Calculated properties

Ca₂SrPN (space group Cc, no. 9) by DFT (r2SCAN) → conventional cell volume (20 atoms) 450.2 Å³, volume per atom 22.51 Å³